First-principles data

At the DFT (r2SCAN) level, La3CuSiSe7 in P63 shows a mean static permittivity of 15.0, a mean polar phonon of 23 meV and a mean phonon of 19 meV.